Simulation summary

Calculations on Zr$_{2}$PbBaO$_{6}$ (space group Pmm2) with r²SCAN yield a cell volume V of 148.4 Å³, a number of atoms in the cell of 10 and a volume per atom of 14.84 Å³.
Calculations on FeCoRhPt (space group I-4m2) with r²SCAN yield a cell volume V (Z = 2) of 106.8 Å³.
Calculations on CaNa$_{2}$SiO$_{4}$ (space group I-4) with r²SCAN yield a cell volume V of 226.6 Å³ and a number of atoms in the cell of 16.
With PET-OMAD-S (machine-learned potential), we obtain for Pt$_{5}$PdHf$_{2}$ (space group I4/mmm) a cell volume V (Z = 2) of 251.6 Å³ and a volume per atom of 15.73 Å³.
With r²SCAN, we obtain for Zr4SiN5 (space group R-3m) a cell volume V (hexagonal axes) of 337.6 Å³ and a number of formula units Z of 3.
Calculations on InBi (space group Fm-3m) with PBEsol yield a cell volume V of 238.6 Å³ and a number of formula units Z of 4.
With r²SCAN, we obtain for LiC$_{2}$S$_{2}$ (space group C2/m) a cell volume V of 369.8 Å³ and a number of formula units Z of 4.
Calculations on GaCoMnTa (space group F-43m) with PBEsol yield a cell volume V of 202.4 Å³ and a number of formula units Z of 4.
Calculations on Mg2InB6 (space group Cmmm) with PBEsol yield a cell volume V (Z = 2) of 179.2 Å³.
Calculations on Zn$_{4}$Ag$_{5}$Ta (space group P4/mmm) with HSE06 yield a cell volume V (Z = 1) of 162.7 Å³.
With PET-OMAD-S (machine-learned potential), we obtain for Ga$_{4}$Ti$_{2}$Zr (space group I4/mmm) a cell volume V (14 atoms) of 226.7 Å³ and a volume per atom of 16.19 Å³.
With PBEsol, we obtain for CuPtO$_{2}$ (space group Pmna) a cell volume V of 93.53 Å³ and a number of formula units Z of 2.
With rev-vdW-DF2, we obtain for SSeSn$_{4}$Te$_{6}$ (space group Pm) a cell volume V of 375.2 Å³, a number of formula units Z of 1 and a volume per atom of 31.27 Å³.
With PBEsol, we obtain for Al$_{3}$CuAg (space group P-3m1) a cell volume V (10 atoms) of 160.3 Å³.
With r²SCAN, we obtain for Ge2BAs (space group I-42d) a cell volume V of 286.6 Å³ and a number of formula units Z of 4.
Calculations on WS$_{3}$ (space group Pm-3m) with PET-OMAD-S (machine-learned potential) yield a cell volume V of 99.91 Å³, a number of atoms in the cell of 4 and a volume per atom of 24.98 Å³.
With SevenNet-0 (machine-learned potential), we obtain for Ga$_{2}$Al$_{2}$PAs$_{3}$ (space group R3m) a cell volume V (hexagonal axes) of 549.4 Å³ and a number of formula units Z of 3.
With r²SCAN, we obtain for Y$_{2}$N (space group I4$_{1}$/amd) a cell volume V (Z = 4) of 249.9 Å³ and a volume per atom of 20.83 Å³.
With PBE+D3(BJ)+SOC, we obtain for AgAu$_{7}$ (space group Pmmm) a cell volume V (Z = 1) of 136.5 Å³ and a volume per atom of 17.06 Å³.
Calculations on TaO$_{5}$As (space group Cmc2$_{1}$) with r²SCAN yield a cell volume V of 436.5 Å³, a number of atoms in the cell of 28 and a volume per atom of 15.59 Å³.
Calculations on NbFeO$_{4}$ (space group P2$_{1}$2$_{1}$2) with r²SCAN+rVV10 yield a cell volume V (Z = 2) of 130.2 Å³ and a volume per atom of 10.85 Å³.
Calculations on rutile-type FeF$_{2}$ with PET-OMat-S (machine-learned potential) yield a cell volume V of 76.77 Å³ and a number of atoms in the cell of 6.
Calculations on Hg$_{2}$CdS$_{3}$ (space group Imm2) with PBEsol yield a cell volume V (Z = 2) of 301.6 Å³.
Calculations on Co$_{6}$WNb (space group P-6m2) with MACE-MPA-0 (machine-learned potential) yield a cell volume V of 95.32 Å³ and a number of formula units Z of 1.
With r²SCAN, we obtain for SiGeN2O (space group P21) a cell volume V of 128.1 Å³ and a number of formula units Z of 2.
Calculations on SnPb$_{4}$TeS$_{4}$ (space group R3m) with r²SCAN+rVV10 yield a cell volume V (hexagonal axes) of 816.6 Å³, a number of atoms in the cell of 30 and a volume per atom of 27.22 Å³.
Calculations on Ca$_{2}$GeSiN$_{4}$ (space group I-4) with r²SCANh yield a cell volume V of 199.5 Å³, a number of formula units Z of 2 and a volume per atom of 12.47 Å³.
Calculations on Au$_{3}$Co$_{2}$ (space group R-3m) with MACE-MPA-0 (machine-learned potential) yield a cell volume V (hexagonal axes, Z = 3) of 232.7 Å³.
Calculations on CsHgScSe3 (space group P21/m) with r²SCAN+rVV10 yield a cell volume V of 357.0 Å³ and a number of atoms in the cell of 12.
With r²SCAN, we obtain for GaV$_{3}$N (space group Cmcm) a cell volume V (Z = 4) of 236.8 Å³.
With PBEsol, we obtain for NiB$_{4}$ (space group R-3m) a cell volume V (hexagonal axes, 15 atoms) of 108.0 Å³.
Calculations on PbSi$_{5}$C$_{4}$Ge$_{2}$ (space group Pmm2) with PBE yield a cell volume V of 179.8 Å³ and a number of atoms in the cell of 12.